DFT results

According to DFT-r2SCAN, Pd3Se2 [C2/c] has a reflectance (450 nm) of 54 %, a reflectance (550 nm) of 53 %, a reflectance (633 nm) of 59 % and a reflectance (650 nm) of 59 %.